DFT results

With r²SCAN+D3(BJ)-ATM, we obtain for Mo2S3Te [C2/m, monoclinic] a volume of the unit cell of 485.6 Å³ and a number of formula units Z of 4. Calculations on Ba3SiN3 [R-3] with r²SCAN yield a cell volume V (hexagonal axes, 42 atoms) of 934.6 Å³. Calculations on F8Ni2Y [I-42m, tetragonal] with PBE+U yield a cell volume (22 atoms) of 265.8 Å³ and a volume per atom of 12.08 Å³. Calculations on Ga2Y [P6/mmm, hexagonal] with vdW-DF3-opt2 yield a volume of the unit cell (3 atoms) of 61.86 Å³ and a volume per atom of 20.62 Å³.